Gd2Te5 in Cmcm
functional: vdW-DF-cx
remark: the magnetic order is undecided
maximum atomic magnetic moment μ_max: 6.94 Bohr magnetons
spontaneous magnetization: 0.00 T
absolute spin polarisation at the Fermi level: 0.00 %
FM stabilisation energy against the most favourable competing order: -3 meV per magnetic atom

K3Ta2TcO8F in #123
functional: r2SCAN
maximum atomic magnetic moment μ_max: 1.14 Bohr magnetons
spontaneous magnetization: 0.00 T
absolute spin polarisation at the Fermi level: 0.00 %
FM stabilisation energy against the most favourable competing order: -280 meV per magnetic atom

Zn4TiO5 in #187
functional: r2SCAN+U
maximum atomic magnetic moment μ_max: 0.11 Bohr magnetons
spontaneous magnetization: 0.04 T
absolute spin polarisation at the Fermi level: 12 %

CoSeO4·5H2O in #2
functional: r2SCAN+rVV10
remark: the magnetic order is undecided
maximum atomic magnetic moment μ_max: 2.59 Bohr magnetons
spontaneous magnetization: 0.19 T
FM stabilisation energy against the most favourable competing order: 0.0 meV per magnetic atom

MgMnTi2O6 in R3
functional: r2SCAN+U
maximum atomic magnetic moment μ_max: 4.14 Bohr magnetons
spontaneous magnetization: 0.00 T
FM stabilisation energy against the most favourable competing order: -3 meV per magnetic atom

Cu2SnO5 in C2/c
functional: r2SCAN+rVV10
maximum atomic magnetic moment μ_max: 0.89 Bohr magnetons
spontaneous magnetization: 0.00 T

Ti2CrSn4 in #15
functional: r2SCAN
maximum atomic magnetic moment μ_max: 3.31 Bohr magnetons
spontaneous magnetization: 0.00 T
absolute spin polarisation at the Fermi level: 0.00 %
FM stabilisation energy against the most favourable competing order: -218 meV per magnetic atom

Ca2PdIrF8 in #2
functional: HSE06
maximum atomic magnetic moment μ_max: 1.06 Bohr magnetons
spontaneous magnetization: 0.00 T

Ba3Ni2O7 in I4/mmm
functional: r2SCAN
remark: the magnetic order is undecided
maximum atomic magnetic moment μ_max: 0.75 Bohr magnetons
spontaneous magnetization: 0.11 T
absolute spin polarisation at the Fermi level: 57 %
FM stabilisation energy against the most favourable competing order: -0.1 meV per magnetic atom

Y11Fe12C18 in #25
functional: r2SCAN
remark: the magnetic order is undecided
maximum atomic magnetic moment μ_max: 1.98 Bohr magnetons
spontaneous magnetization: 0.45 T
absolute spin polarisation at the Fermi level: 13 %
FM stabilisation energy against the most favourable competing order: 1 meV per magnetic atom

Mn3Al2Sn in #123
functional: r2SCAN
remark: the magnetic order is undecided
maximum atomic magnetic moment μ_max: 3.49 Bohr magnetons
spontaneous magnetization: 0.00 T
absolute spin polarisation at the Fermi level: 0.00 %
FM stabilisation energy against the most favourable competing order: -84.2 meV per magnetic atom

MnFe4N5 in #160
functional: r2SCAN
maximum atomic magnetic moment μ_max: 3.13 Bohr magnetons
spontaneous magnetization: 0.00 T
absolute spin polarisation at the Fermi level: 0.00 %
FM stabilisation energy against the most favourable competing order: -223 meV per magnetic atom

Ta2Mn3Ge in #194
functional: r2SCAN
maximum atomic magnetic moment μ_max: 2.18 Bohr magnetons
spontaneous magnetization: 0.00 T
absolute spin polarisation at the Fermi level: 0.00 %
FM stabilisation energy against the most favourable competing order: -38 meV per magnetic atom

Ni6Ir in #139
functional: r2SCAN
maximum atomic magnetic moment μ_max: 0.83 Bohr magnetons
spontaneous magnetization: 0.75 T
absolute spin polarisation at the Fermi level: 62 %
FM stabilisation energy against the most favourable competing order: 24 meV per magnetic atom

Mn2CrO6 in P42/mnm
functional: r2SCAN+U
maximum atomic magnetic moment μ_max: 2.56 Bohr magnetons
spontaneous magnetization: 0.00 T
FM stabilisation energy against the most favourable competing order: -16 meV per magnetic atom

Tc5Si3 in Pbam
functional: r2SCAN
remark: the magnetic order is undecided
maximum atomic magnetic moment μ_max: 0.38 Bohr magnetons
spontaneous magnetization: 0.00 T
absolute spin polarisation at the Fermi level: 0.00 %
FM stabilisation energy against the most favourable competing order: -2 meV per magnetic atom

α-copper(II) iodate
functional: r2SCAN+U+rVV10
maximum atomic magnetic moment μ_max: 0.74 Bohr magnetons
spontaneous magnetization: 0.00 T
FM stabilisation energy against the most favourable competing order: -1 meV per magnetic atom

SrYO2 in #11
functional: r2SCAN
maximum atomic magnetic moment μ_max: 0.09 Bohr magnetons
spontaneous magnetization: 0.00 T
absolute spin polarisation at the Fermi level: 11 %
FM stabilisation energy against the most favourable competing order: 79 meV per magnetic atom

diiron arsenide in #59
functional: r2SCAN+rVV10
maximum atomic magnetic moment μ_max: 2.86 Bohr magnetons
spontaneous magnetization: 1.60 T
absolute spin polarisation at the Fermi level: 30 %
FM stabilisation energy against the most favourable competing order: 15.2 meV per magnetic atom
experimental value: Fe2As (P4/nmm): ordered moment 1.28 μB (for Fe, 290 K, Fe I site)

Hf2TaOs in #225
functional: r2SCAN
maximum atomic magnetic moment μ_max: 1.05 Bohr magnetons
spontaneous magnetization: 0.00 T
absolute spin polarisation at the Fermi level: 0.00 %
FM stabilisation energy against the most favourable competing order: -61 meV per magnetic atom

Ba2MgIrO6 in P-3m1
functional: r2SCAN
remark: the magnetic order is undecided
maximum atomic magnetic moment μ_max: 1.12 Bohr magnetons
spontaneous magnetization: 0.00 T

MnGaSi in #65
functional: r2SCAN
maximum atomic magnetic moment μ_max: 2.59 Bohr magnetons
spontaneous magnetization: 0.00 T
absolute spin polarisation at the Fermi level: 0.00 %
FM stabilisation energy against the most favourable competing order: -40 meV per magnetic atom

CrNb3O6 in #1
functional: r2SCAN+U
remark: the magnetic order is undecided
maximum atomic magnetic moment μ_max: 2.32 Bohr magnetons
spontaneous magnetization: 0.00 T

VBSeS3 in P-1
functional: r2SCAN+rVV10
remark: the magnetic order is undecided
maximum atomic magnetic moment μ_max: 1.34 Bohr magnetons
spontaneous magnetization: 0.16 T
absolute spin polarisation at the Fermi level: 69 %
FM stabilisation energy against the most favourable competing order: 0.0 meV per magnetic atom

Ni5Cu3 in #166
functional: r2SCAN
maximum atomic magnetic moment μ_max: 0.63 Bohr magnetons
spontaneous magnetization: 0.37 T
absolute spin polarisation at the Fermi level: 62 %
FM stabilisation energy against the most favourable competing order: 19 meV per magnetic atom

Ti3BiTe in P21/m
functional: r2SCAN
maximum atomic magnetic moment μ_max: 1.02 Bohr magnetons
spontaneous magnetization: 0.00 T
absolute spin polarisation at the Fermi level: 0.00 %
FM stabilisation energy against the most favourable competing order: -19 meV per magnetic atom

FeHSe2 in #29
functional: r2SCAN
remark: the magnetic order is undecided
maximum atomic magnetic moment μ_max: 0.93 Bohr magnetons
spontaneous magnetization: 0.00 T
FM stabilisation energy against the most favourable competing order: -0.4 meV per magnetic atom

Ti6Fe5Rh in #65
functional: r2SCAN
maximum atomic magnetic moment μ_max: 1.34 Bohr magnetons
spontaneous magnetization: 0.09 T
absolute spin polarisation at the Fermi level: 49 %

Ag5Co3F14 in #166
functional: r2SCAN
remark: the magnetic order is undecided
maximum atomic magnetic moment μ_max: 2.96 Bohr magnetons
spontaneous magnetization: 0.16 T
absolute spin polarisation at the Fermi level: 67 %
FM stabilisation energy against the most favourable competing order: -38.4 meV per magnetic atom

Cu3Si4O10(OH)2·H2O in #1
functional: r2SCAN+U+rVV10
remark: the magnetic order is undecided
maximum atomic magnetic moment μ_max: 0.76 Bohr magnetons
spontaneous magnetization: 0.05 T
FM stabilisation energy against the most favourable competing order: -3 meV per magnetic atom

Ga4NbO8 in #12
functional: r2SCAN
maximum atomic magnetic moment μ_max: 0.26 Bohr magnetons
spontaneous magnetization: 0.00 T
FM stabilisation energy against the most favourable competing order: -22 meV per magnetic atom

YFeSi in #129
functional: r2SCAN
maximum atomic magnetic moment μ_max: 2.76 Bohr magnetons
spontaneous magnetization: 0.63 T
absolute spin polarisation at the Fermi level: 19 %
FM stabilisation energy against the most favourable competing order: 7 meV per magnetic atom